First-principles data

PET-OMat-S (machine-learned potential) predicts that In3Ga2N4As (space group I-4m2) has an elastic constant C44 of 17.47 GPa, a Poisson's ratio (Hill average) of 0.383, a Vickers hardness (empirical estimate) of 4.079 GPa, a longitudinal speed of sound in a polycrystal of 4.764 km/s, a transverse speed of sound in a polycrystal of 2.076 km/s and an elastic Debye temperature of 275.4 K.
MACE-MPA-0 (machine-learned potential) predicts that HfTa3Zn8 (space group P3m1) has an elastic constant C44 of 73.88 GPa, a Poisson's ratio (Hill average) of 0.292, a longitudinal speed of sound in a polycrystal of 4.661 km/s, a transverse speed of sound in a polycrystal of 2.524 km/s and an elastic Debye temperature of 338.4 K.
r2SCAN meta-GGA predicts that GeSnTe2 (space group P4/mmm) has an elastic constant C44 of 22.63 GPa, a Poisson's ratio (Hill average) of 0.199, a longitudinal speed of sound in a polycrystal of 3.904 km/s, a transverse speed of sound in a polycrystal of 2.393 km/s and an elastic Debye temperature of 254.4 K.
PET-OMat-S (machine-learned potential) gives rhombohedral Ta$_{5}$C$_{4}$N (space group No. 166) an elastic constant C44 of 165.8 GPa, a Poisson's ratio (Hill average) of 0.296, a longitudinal speed of sound in a polycrystal of 5.911 km/s, a transverse speed of sound in a polycrystal of 3.182 km/s and an elastic Debye temperature of 473.0 K.
rVV10 predicts that trigonal Zr$_{2}$TiS$_{2}$Se$_{4}$ (space group No. 156) has an elastic constant C44 of 10.90 GPa and a Poisson's ratio (Hill average) of 0.245.
PET-OMat-S (machine-learned potential) predicts that tetragonal CaRhGeSi$_{2}$ (space group No. 107) has an elastic constant C44 of 38.12 GPa and a Poisson's ratio (Hill average) of 0.376.
PET-OMat-S (machine-learned potential) predicts that hexagonal Ni$_{6}$Ge$_{2}$Si (space group No. 189) has an elastic constant C44 of 91.94 GPa, a Poisson's ratio (Hill average) of 0.377, a longitudinal speed of sound in a polycrystal of 4.838 km/s, a transverse speed of sound in a polycrystal of 2.147 km/s and an elastic Debye temperature of 317.5 K.
PET-OMAD-S (machine-learned potential) gives Sr2Ca2Bi2Se (space group I4/mmm) an elastic constant C44 of 13.58 GPa, a Poisson's ratio (Hill average) of 0.249, a longitudinal speed of sound in a polycrystal of 3.412 km/s, a transverse speed of sound in a polycrystal of 1.973 km/s and an elastic Debye temperature of 199.5 K.